Computed values

- Ta2WMo3 (space group Cmmm): r²SCAN unscreened Drude plasma energy 7.31 eV, lowest bare plasma energy over all polarisations 7.11 eV, lowest plasmon energy 11.82 eV, −Re(ε)/Im(ε) at a wavelength of 633 nm 0.14, solar absorptance at zero transmittance 36 %, T_lum (film thickness 10 nm) 23 %
- tetragonal Al2Os2LaB (space group P4/mmm): r²SCAN unscreened Drude plasma energy 2.81 eV, lowest bare plasma energy over all polarisations 2.59 eV, lowest plasmon energy 15.09 eV, solar absorptance at zero transmittance 52 %, T_lum (film thickness 10 nm) 34 %, hyperbolic bandwidth 0.00 eV
- cubic Mg3CuO4 (space group Pm-3m): r²SCAN unscreened Drude plasma energy 2.84 eV, lowest plasmon energy 2.10 eV, width of the transparent region above the plasmon frequency 3.14 eV, −Re(ε)/Im(ε) at a wavelength of 633 nm 1.1, solar absorptance at zero transmittance 51 %, T_lum (film thickness 10 nm) 95 %
- monoclinic SnSc6Se5 (space group C2/m): r²SCAN unscreened Drude plasma energy 4.05 eV, lowest bare plasma energy over all polarisations 3.91 eV, lowest plasmon energy 17.73 eV, solar absorptance at zero transmittance 52 %, T_lum (film thickness 10 nm) 41 %, hyperbolic bandwidth 0.00 eV
- filled skutterudite Os4LaP12: r²SCAN unscreened Drude plasma energy 1.69 eV, lowest plasmon energy 18.36 eV, solar absorptance at zero transmittance 61 %, T_lum (film thickness 10 nm) 30 %, average interband contribution to Im(ε) in the 800–2500 nm range 6.7
- cubic Ta4ZrHf (space group F-43m): r²SCAN unscreened Drude plasma energy 4.15 eV, lowest plasmon energy 19.57 eV, solar absorptance at zero transmittance 39 %, T_lum (film thickness 10 nm) 16 %, average interband contribution to Im(ε) in the 800–2500 nm range 31
- monoclinic Al3ZnMg2 (space group Cm): r²SCAN unscreened Drude plasma energy 5.84 eV, lowest bare plasma energy over all polarisations 5.17 eV, lowest plasmon energy 13.37 eV, −Re(ε)/Im(ε) at a wavelength of 633 nm 0.11, solar absorptance at zero transmittance 30 %, T_lum (film thickness 10 nm) 6 %
- tetragonal Ag8Cu4Ca (space group I4/mmm): r²SCAN unscreened Drude plasma energy 6.80 eV, lowest bare plasma energy over all polarisations 6.45 eV, lowest plasmon energy 7.52 eV, −Re(ε)/Im(ε) at a wavelength of 633 nm 2.8, solar absorptance at zero transmittance 20 %, T_lum (film thickness 10 nm) 48 %
- orthorhombic Zr2AsPS2 (space group Imm2): r²SCAN unscreened Drude plasma energy 1.59 eV, lowest bare plasma energy over all polarisations 0.76 eV, lowest plasmon energy 20.29 eV, solar absorptance at zero transmittance 58 %, T_lum (film thickness 10 nm) 25 %, hyperbolic bandwidth 0.28 eV
- tetragonal Rh2TiZr (space group P4/mmm): r²SCAN unscreened Drude plasma energy 4.82 eV, lowest bare plasma energy over all polarisations 4.73 eV, lowest plasmon energy 11.72 eV, −Re(ε)/Im(ε) at a wavelength of 633 nm 0.08, solar absorptance at zero transmittance 41 %, T_lum (film thickness 10 nm) 23 %
- tetragonal CuSmSb2 (space group P4/nmm): r²SCAN unscreened Drude plasma energy 4.92 eV, lowest bare plasma energy over all polarisations 1.93 eV, lowest plasmon energy 15.03 eV, solar absorptance at zero transmittance 46 %, T_lum (film thickness 10 nm) 27 %, hyperbolic bandwidth 0.08 eV
- tetragonal AlInPd2Ni2Hf2 (space group P-4m2): r²SCAN unscreened Drude plasma energy 4.34 eV, lowest plasmon energy 13.99 eV, solar absorptance at zero transmittance 45 %, T_lum (film thickness 10 nm) 37 %, hyperbolic bandwidth 0.00 eV, average interband contribution to Im(ε) in the 800–2500 nm range 32
- tetragonal TaHfSb (space group I4/mmm): r²SCAN unscreened Drude plasma energy 3.40 eV, lowest bare plasma energy over all polarisations 2.46 eV, lowest plasmon energy 19.00 eV, solar absorptance at zero transmittance 47 %, T_lum (film thickness 10 nm) 22 %, hyperbolic bandwidth 0.00 eV
- monoclinic AsTeSe4 (space group C2/m): r²SCAN+rVV10 unscreened Drude plasma energy 3.36 eV, lowest bare plasma energy over all polarisations 2.93 eV, lowest plasmon energy 0.79 eV, width of the transparent region above the plasmon frequency 0.00 eV, solar absorptance at zero transmittance 55 %, T_lum (film thickness 10 nm) 19 %
- cubic AgRhMg2 (space group Fm-3m): r²SCAN unscreened Drude plasma energy 6.70 eV, lowest plasmon energy 10.97 eV, −Re(ε)/Im(ε) at a wavelength of 633 nm 0.95, solar absorptance at zero transmittance 30 %, T_lum (film thickness 10 nm) 41 %, average interband contribution to Im(ε) in the 800–2500 nm range 20
- MgRhPt2 (space group Cmmm): r²SCAN unscreened Drude plasma energy 7.14 eV, lowest bare plasma energy over all polarisations 6.28 eV, −Re(ε)/Im(ε) at a wavelength of 633 nm 0.92, solar absorptance at zero transmittance 25 %, T_lum (film thickness 10 nm) 24 %, hyperbolic bandwidth 0.00 eV
- orthorhombic Pd4Sr3Si4 (space group Immm): r²SCAN unscreened Drude plasma energy 3.88 eV, lowest bare plasma energy over all polarisations 2.50 eV, lowest plasmon energy 13.14 eV, −Re(ε)/Im(ε) at a wavelength of 633 nm 0.75, solar absorptance at zero transmittance 40 %
- hexagonal Al3CoHf3Si2 (space group P-62m): r²SCAN unscreened Drude plasma energy 3.07 eV, lowest bare plasma energy over all polarisations 2.77 eV, lowest plasmon energy 18.34 eV, solar absorptance at zero transmittance 46 %, T_lum (film thickness 10 nm) 19 %, hyperbolic bandwidth 0.00 eV
- tetragonal InPt2ScSr (space group I-4m2): r²SCAN unscreened Drude plasma energy 4.02 eV, lowest plasmon energy 11.95 eV, solar absorptance at zero transmittance 48 %, T_lum (film thickness 10 nm) 37 %, hyperbolic bandwidth 0.00 eV, average interband contribution to Im(ε) in the 800–2500 nm range 22
- tetragonal Ru2NbMg (space group P4/mmm): r²SCAN unscreened Drude plasma energy 5.24 eV, lowest bare plasma energy over all polarisations 4.30 eV, lowest plasmon energy 13.90 eV, solar absorptance at zero transmittance 44 %, T_lum (film thickness 10 nm) 15 %, hyperbolic bandwidth 0.00 eV
- T′-PdLa2O4 (space group I4/mmm): r²SCAN unscreened Drude plasma energy 2.07 eV, lowest bare plasma energy over all polarisations 0.08 eV, lowest plasmon energy 0.95 eV, interband absorption onset energy 1.25 eV, width of the transparent region above the plasmon frequency 0.30 eV, solar absorptance at zero transmittance 81 %
- Y6Mg23S (space group Fm-3m): r²SCAN unscreened Drude plasma energy 2.36 eV, lowest plasmon energy 11.40 eV, −Re(ε)/Im(ε) at a wavelength of 633 nm 0.57, solar absorptance at zero transmittance 30 %, T_lum (film thickness 10 nm) 21 %, average interband contribution to Im(ε) in the 800–2500 nm range 56
- hexagonal Al3PdIr2Zr3 (space group P-62m): r²SCAN unscreened Drude plasma energy 3.68 eV, lowest bare plasma energy over all polarisations 1.80 eV, lowest plasmon energy 16.89 eV, solar absorptance at zero transmittance 43 %, T_lum (film thickness 10 nm) 17 %, hyperbolic bandwidth 0.00 eV
- trigonal Zr6CO2 (space group P-31m): r²SCAN unscreened Drude plasma energy 2.80 eV, lowest plasmon energy 16.35 eV, solar absorptance at zero transmittance 49 %, T_lum (film thickness 10 nm) 30 %, hyperbolic bandwidth 0.00 eV, average interband contribution to Im(ε) in the 800–2500 nm range 28
- orthorhombic Ga2PdSc (space group Pnma): r²SCAN unscreened Drude plasma energy 3.70 eV, lowest bare plasma energy over all polarisations 2.72 eV, lowest plasmon energy 14.62 eV, solar absorptance at zero transmittance 44 %, T_lum (film thickness 10 nm) 18 %, hyperbolic bandwidth 0.00 eV
- orthorhombic SnY4AsS2 (space group Imma): r²SCAN unscreened Drude plasma energy 3.52 eV, lowest plasmon energy 15.98 eV, solar absorptance at zero transmittance 62 %, T_lum (film thickness 10 nm) 46 %, hyperbolic bandwidth 0.00 eV, average interband contribution to Im(ε) in the 800–2500 nm range 8.0
- FeNi2Au (space group I4/mmm): r²SCAN unscreened Drude plasma energy 6.19 eV, lowest bare plasma energy over all polarisations 5.92 eV, lowest plasmon energy 10.38 eV, −Re(ε)/Im(ε) at a wavelength of 633 nm 0.48, solar absorptance at zero transmittance 32 %, T_lum (film thickness 10 nm) 18 %
- cubic AlGaCu (space group F-43m): r²SCAN unscreened Drude plasma energy 8.41 eV, lowest plasmon energy 15.08 eV, −Re(ε)/Im(ε) at a wavelength of 633 nm 0.01, solar absorptance at zero transmittance 28 %, T_lum (film thickness 10 nm) 32 %, average interband contribution to Im(ε) in the 800–2500 nm range 11
- tetragonal CuPt6W (space group P4/mmm): r²SCAN unscreened Drude plasma energy 3.41 eV, lowest bare plasma energy over all polarisations 2.86 eV, −Re(ε)/Im(ε) at a wavelength of 633 nm 0.20, solar absorptance at zero transmittance 32 %, T_lum (film thickness 10 nm) 9 %, hyperbolic bandwidth 0.00 eV
- tetragonal Ir4Ti4Zr5 (space group I4/m): r²SCAN unscreened Drude plasma energy 2.34 eV, lowest bare plasma energy over all polarisations 2.23 eV, lowest plasmon energy 15.94 eV, solar absorptance at zero transmittance 43 %, T_lum (film thickness 10 nm) 24 %, hyperbolic bandwidth 0.00 eV
- orthorhombic Ga9Ca3Ge2 (space group Immm): r²SCAN unscreened Drude plasma energy 4.73 eV, lowest bare plasma energy over all polarisations 4.57 eV, lowest plasmon energy 13.64 eV, −Re(ε)/Im(ε) at a wavelength of 633 nm 0.32, solar absorptance at zero transmittance 30 %, T_lum (film thickness 10 nm) 18 %
- orthorhombic GaIrB (space group Cmcm): r²SCAN unscreened Drude plasma energy 4.20 eV, lowest bare plasma energy over all polarisations 3.05 eV, lowest plasmon energy 22.20 eV, solar absorptance at zero transmittance 50 %, T_lum (film thickness 10 nm) 26 %, hyperbolic bandwidth 0.04 eV